First-principles data

ZnPbSSe in Cm was studied in MACE-MPA-0 (machine-learned potential), where its ΔE_f equals -0.54 eV atom⁻¹.
WV2TiN4 in P3m1 (constrained to the TiTa2WN4 lattice) was studied in PBEsol+DMFT, where its long-time d-shell moment in the paramagnet (maximum over sites) equals 0.162 μ_B, its maximum instantaneous local moment of a d shell equals 1.740 μ_B and its mass enhancement factor equals 1.239.
AlY2Ge2Si in Pnma was studied in r2SCAN, where its magnetic moment per atom equals 0.00 μB/atom.
Within r2SCAN, GaMgSm in P-62m is found to have a resistivity–mean free path product along the worst axis of 198 ×10⁻¹⁶ Ω m².
Within r²SCAN+rVV10, Al–Si–Ge–La–O glass (16.5 at.% Al, 9.2 at.% Si, 7 at.% Ge, 4 at.% La and 63.2 at.% O) (remark: a learned potential made the glass) is found to have a mean Z*_Al of 2.77 e, a mean Z*_Ge of 3.34 e, a mean Z*_La of 3.94 e, a mean Z*_O of -1.80 e and a mean Z*_Si of 3.19 e.
A (001)-oriented surface of yttrium nickelate in Pnma (d_slab = 5.1 Å) was studied in r²SCAN+rVV10, where its CBM depth below vacuum equals 5.63 eV.
Within PBEsol, Mg2La7N8 in P-3m1 is found to have a rigidity modulus of 53 GPa and a modulus of elasticity of 140 GPa.
Within r²SCAN+rVV10, Sn2ZrF8 in C2/m (remark: has imaginary modes) is found to have a most negative phonon frequency of -19 cm-1, a highest phonon frequency ω_max of 593 cm-1 and a highest zone-centre LO frequency of 591 cm-1.
Within r2SCAN, PrRe2 in P63/mmc is found to have a resistivity–mean free path product along the worst axis of 18.6 ×10⁻¹⁶ Ω m².
Within r2SCAN, SnInY4N in Cmcm is found to have a resistivity–mean free path product along the worst axis of 184 ×10⁻¹⁶ Ω m².
In4CuPd15 in P4/mmm was studied in r2SCAN, where its resistivity–mean free path product along the worst axis equals 20.9 ×10⁻¹⁶ Ω m².
CdGeI4 in C2/m was studied in r²SCAN+rVV10, where its electron mass parallel to the c-axis equals 0.39 m0, its electron effective mass along b equals 0.57 m0 and its conduction-band effective mass along the bc-plane normal equals 0.96 m0.
ScTi2Ir9 in P4/mmm was studied in r2SCAN, where its absorption cross section per particle volume (C_abs/V) for a small sphere immersed in water, 400 to 700 nm equals 7.1 μm²/μm³ and its absorption cross section per particle volume (C_abs/V) for a small sphere immersed in water, 700 to 1350 nm equals 4.7 μm²/μm³.
Ag2Mg3Y in P63/mmc was studied in r2SCAN, where its per-atom electron population of the occupied Y(4d) states equals 2.5, its band center ε_4d − E_F of occupied Y states equals -1.55 eV, its per-atom electron population of the occupied Ag(4d) states equals 9.8 and its band center ε_4d − E_F of occupied Ag states equals -5.22 eV.
Hole transport in SnAuAs in C2 was studied in HSE06 + spin-orbit coupling, where its Seebeck coefficient α for a doping density of 1e+18/cm³ at 900 K equals -25 uV/K, its Seebeck coefficient α for a doping density of 1e+19/cm³ at 900 K equals 30 uV/K, its Seebeck coefficient α for a doping density of 1e+20/cm³ at 900 K equals 188 uV/K and its Seebeck coefficient α for a doping density of 1e+21/cm³ at 900 K equals 97 uV/K.
AgRuO4 in I41/a was studied in r2SCAN, where its F_vib(50 K) equals 58 meV/atom, its F_vib(100 K) equals 55 meV/atom, its F_vib(200 K) equals 39 meV/atom, its F_vib(298 K) equals 15 meV/atom, its F_vib(600 K) equals -95 meV/atom and its F_vib(1000 K) equals -298 meV/atom.
Within r²SCAN+U+rVV10, CrK3Rb3Br8 in C2/m is found to have a per-atom electron population of the occupied Rb(4p) states of 6.0, a barycentre of the filled part of the Rb 4p band referenced to the valence band edge E_v of -10.66 eV, a per-atom electron population of the occupied K(3p) states of 6.0, a barycentre of the filled part of the K 3p band referenced to the valence band edge E_v of -13.32 eV, a per-atom electron population of the occupied Cr(3d) states of 4.6 and a barycentre of the filled part of the Cr 3d band referenced to the valence band edge E_v of -1.75 eV.
Within r2SCAN, In2ZnCu in Amm2 is found to have a hyperbolic window width of 0.00 eV and an avg. Im ε_inter for λ from 800 to 2500 nm of 47.
Within r²SCAN+U shifted to the HSE06 gap, CoZnTe3O8 in C2 is found to have a lowest photon energy with direct absorption coefficient α_dir ≥ 1 μm⁻¹ of 4.33 eV, a calculated optical absorption onset relative to E_g of 0.24 eV, a lowest photon energy with direct absorption coefficient α_dir ≥ 10 μm⁻¹ of 4.82 eV, an α at 589 nm (direct transitions only) of 0.00 per μm and a theoretical maximum power conversion efficiency of a 0.5 μm thick solar cell from direct absorption of 0.0 %.
Within r²SCAN+U+rVV10, titanium dichloride in Pc is found to have a m_h* (∥ c) of 2.3 m0 and an effective mass of holes in the b direction of 4.8 m0.
InNb2O6 in C2/m was studied in r²SCAN, from the Fermi surface, where its mean plasma frequency equals 1.56 eV.
Within r2SCAN, Ta2SrNa2O7 in I4/mmm is found to have a ΔE_f of -2.96 eV atom⁻¹.
Within r2SCAN, cesium hydrogen monofluorophosphate in P-1 is found to have a closest H–O contact distance of 1.02 Å, a closest P–O contact distance of 1.48 Å, a closest P–F contact distance of 1.59 Å and a closest Cs–O contact distance of 3.04 Å.
Within r²SCAN+rVV10, P42/mnm IrO2 (110) on top of Pm-3m SrTiO3 (100), lattice match 2 is found to have a shortest distance across the interface of 1.87 Å and an interface dipole (ID) of 1.37 eV.